Computed values

1. Al6MgO10 in Cm: DFT-r2SCAN ΔE_hull 38 meV/atom, E_coh per atom 6.29 eV atom⁻¹, crystal density 3.63 g cm⁻³
2. Ag2GeTe2S in Cmc21: DFT-HSE06 calculated Eg^dir 0.90 eV
3. Ge2Mo5Ti in P-4m2, at 8 GPa: DFT-r2SCAN volume change -3.144 %
4. VGaO3 in P63/mmc: DFT-PBEsol atomic volume 10.3 Å^3/atom
5. Co16Si7Ta6 (100) surface in Fm-3m, top layer Ta, then 4 Co: DFT-r2SCAN vacuum work function 4.46 eV
6. TiNF (titanium nitride fluoride) in Pmmn: r²SCAN+rVV10 magnitude of CQ(N) 0.200 MHz, N NQR frequency ν_NQR (highest line) 0.156 MHz, Vzz(F) -3.99 ×10²¹ V/m², EFG asymmetry parameter η at the F site 0.93
7. CsCl-type CdSc: DFT-r2SCAN DOS(EF) 0.81 per eV per atom
8. La3Ni4Ge4 in Immm: DFT-r2SCAN e-ph-limited resistivity at 300 K, minimised over current direction 69.02 uOhm cm
9. Br2Cl2SeTl6 in C2/m: r²SCAN+rVV10 ⟨V_Bader⟩(Tl) 31.5 Å^3, ⟨V_Bader⟩(Se) 33.3 Å^3, ⟨V_Bader⟩(Br) 36.3 Å^3, ⟨V_Bader⟩(Cl) 29.0 Å^3
10. Ge2NbTaY2 in P-4m2: DFT-r2SCAN bulk modulus B0 110 GPa
11. Ba4La3F17 in P1, O on F's site, site 1a at 0.06 0.29 0.96, in the growth that favours it most: r²SCAN with HSE06 band edges E_form at the VBM (q = 0) 1.66 eV, E_form at the VBM (q = -1) 4.71 eV
12. Cu2B2SSe3 in Pc: rev-vdW-DF2 (remark: doubtful: it includes the strain energy of another functional's geometry) E − E(C2 order, 50% unlike pairs) 3.944 meV/atom